1. V7O8 (space group I-42m): r2SCAN+U mass density 5.23 g/cm3, density of states at the Fermi energy 0.399 per eV per atom
2. diamond (C), -1.6% (001) biaxial strain: PET-OMat-S (machine-learned potential) average κL at 300 K 2531 W/(m K), in-plane (⊥ c) lattice thermal conductivity at 300 K 2525 W/(m K), κL,c(300 K) 2544 W/(m K), average lattice thermal conductivity of the isotopically pure crystal at 300 K 3548 W/(m K); vs observed: unstrained C (diamond, Fd-3m): thermal conductivity = 2000 W/(m K), thermal conductivity = 2000 W/(m K) (293 K)